Computed values

The (110) surface of ZnCdSe2 in #31 (terminated by ZnCdSe2 over ZnCdSe2, from the bulk band edges) was studied in r²SCAN+rVV10, where its surface electron affinity χ equals 4.58 eV.
PtSrSb in #109 was studied in r²SCAN+rVV10, where its calculated Eg equals 0.00 eV.
The (101) surface of V3ScO9 in #11 was studied in r2SCAN meta-GGA, where its surface formation energy equals 0.48 J m⁻².
Within r2SCAN meta-GGA, ZnCs4Ge2O7 in #2 is found to have an effective mass mn* for electrons 17° away from [111] of 0.39 mₑ, an electron effective mass in a direction tilted 17 degrees from the c axis of 0.45 mₑ and an effective mass mn* for electrons 14° away from [1−10] of 0.52 mₑ.
Zn5Au6Ag in #65 was studied in r2SCAN meta-GGA, where its real permittivity ε′ at 633 nm equals -15 and its imaginary dielectric function ε2(633 nm) equals 6.5.
Within an optimally tuned hybrid (PBE-based), InCdAgS3 in #8 is found to have a tuned short-range exact-exchange admixture of 28.1 % and a Wannier function spread (tuning orbital) of 2.25 Å².
Within HSEsol, TaZrK2N6 in #123 (P4/mmm configuration, 67% heteroatomic pairs) is found to have a density of electronic states g(E) within roughly 0.4 eV on either side of the Fermi level of 0.813 states/eV per atom.
Within r2SCAN meta-GGA, Sr5PdAu2 in I4/mcm is found to have an interband contribution to ε2 at 3 eV of 4.5 and an interband contribution to ε2 at 5 eV of 3.0.
TaLu2LaO7 in #63 (biaxial ε∥ = +1.5%, (001) plane) was studied in HSE06 hybrid DFT, where its calculated Eg equals 5.10 eV.
Within r2SCAN meta-GGA, Cu9CaSr2 in #166 is found to have a σ_abs/V for a small spherical nanoparticle in water at λ = 400–700 nm of 28 μm²/μm³ and a σ_abs/V for a small spherical nanoparticle in water at λ = 700–1350 nm of 3.9 μm²/μm³.
Within r2SCAN meta-GGA, Pd3Zr3Sb4 in #220 is found to have a VB1–VB2 splitting of 0.00 eV.
Within r²SCAN+rVV10 shifted to the HSE06 gap, PdTlCsBr4 in #47 is found to have a calculated absorption onset energy minus bandgap of 1.06 eV, a direct-transition absorption onset at α = 10 × 10⁴ cm⁻¹ of 3.61 eV, an α_direct at λ = 589 nm of 0.00 per μm and a η_max of an ideal 0.5 μm thick solar cell (direct transitions only) of 3.0 %.
Within DFT (PBEsol), Pb2MgS2Se in #139 (at a pressure of 4 GPa) is found to have a lowest zone-center optical phonon frequency (negative if imaginary) of 36.68 cm⁻¹, a direction-averaged lattice contribution to the thermal conductivity at room temperature of 3.967 W/m-K, a phonon thermal conductivity perpendicular to the c-axis at room temperature of 4.676 W/m-K and an average lattice thermal conductivity of the isotopically pure crystal at room temperature of 3.981 W/m-K.
PbPt6Ta in #38 was studied in DFT (PBEsol), where its density of electronic states g(E) within roughly 0.4 eV on either side of the Fermi level equals 0.525 states/eV per atom and its ΔE relative to the P4/mmm configuration equals 16.95 meV/atom.
VLaSrO4 in #107 was studied in DFT (PBEsol), where its incompressibility equals 156 GPa.
Within r2SCAN meta-GGA, ThRb2Si3O9 in #176 is found to have an elastic constant C11 of 92.9 GPa, an elastic constant C12 of 27.1 GPa, an elastic constant C13 of 37.7 GPa, an elastic constant C33 of 108 GPa and an elastic constant C44 of 27.6 GPa.
Mg2Mn3O8 in R-3m was studied in r²SCAN+U, where its magnetisation μ0M equals 0.79 T.
Y2LiTe3 in #71 was studied in r²SCAN+rVV10, where its interband contribution to ε2 at 0.5 eV equals 1.1, its interband contribution to ε2 at 0.75 eV equals 0.67, its interband contribution to ε2 at 1 eV equals 2.8, its interband contribution to ε2 at 1.25 eV equals 1.6, its interband contribution to ε2 at 1.5 eV equals 0.92 and its interband contribution to ε2 at 2 eV equals 0.98.
A substitutional sulfur impurity at the fluorine site in rutile zinc fluoride in #136 was studied in r²SCAN with HSE06 band edges (remark: further charges may be stable), where its zero-phonon line for hole capture in charge state -1 equals 3.66 eV, its reorganization energy for hole capture by the q = -1 defect equals 1.68 eV, its mean phonon energy Eph for capture of a hole by the -1 charge state equals 30 meV, its lower bound on the Huang–Rhys factor S for hole capture in charge state -1 equals 56.0, its classical hole capture barrier from the configuration coordinate diagram (initial charge -1) equals 0.58 eV and its luminescence band maximum for radiative capture of a hole by the defect with charge -1 equals 1.98 eV.
Within r²SCAN shifted to the HSE06 gap, Li4PdZrO6 in C2 is found to have a direct-transition absorption onset at α = 1 × 10⁴ cm⁻¹ of 3.78 eV, a calculated absorption onset energy minus bandgap of 0.24 eV, a direct-transition absorption onset at α = 10 × 10⁴ cm⁻¹ of 3.93 eV, an α_direct at λ = 589 nm of 0.00 per μm and a η_max of an ideal 0.5 μm thick solar cell (direct transitions only) of 0.3 %.
Within DFT (PBEsol), RuW2Se4 in #2 is found to have a calculated min. direct gap of 0.486 eV.
Co6TaTi5 in #65 was studied in r2SCAN meta-GGA, where its plasma energy ħω_p equals 3.89 eV, its √⟨v_F²⟩ equals 3.39 ×10⁵ m/s, its figure of merit ρ0λ equals 11.9 ×10⁻¹⁶ Ω m², its lowest Drude plasma frequency equals 3.85 eV, its ωp,max equals 3.96 eV and its ρλ along the most favorable axis equals 11.8 ×10⁻¹⁶ Ω m².
Within vdW-DF3-opt2, Cu5Au2Al in I4/mmm is found to have a density of electronic states g(E) within roughly 0.2 eV on either side of the Fermi level of 0.292 states/eV per atom.
Zn3Ag5 in #65 was studied in r2SCAN meta-GGA, where its average Ag Bader charge equals -0.18 e and its average Zn Bader charge equals 0.30 e.